r2SCAN meta-GGA predicts that MgSiAsP (Cc) has a Frohlich coupling (hole) of 0.28 and a Frohlich coupling (electron) of 0.26.

r2SCAN meta-GGA gives zinc-blende ZnSe a Frohlich coupling (hole) of 0.86 and a Frohlich coupling (electron) of 0.38.

r2SCAN meta-GGA predicts that La3CuSnSe7 (P63) has a Frohlich coupling (hole) of 1.7 and a Frohlich coupling (electron) of 1.4.

r2SCAN meta-GGA predicts that WIn6O12 (R-3) has a Frohlich coupling (hole) of 8.9 and a Frohlich coupling (electron) of 1.4.

r2SCAN meta-GGA predicts that Zn8Se7S (F-43m) has a Frohlich coupling (hole) of 0.89 and a Frohlich coupling (electron) of 0.40.